Simulation summary

rhombohedral NbVCP (#160) by DFT (PBEsol) => bulk elastic modulus 227 GPa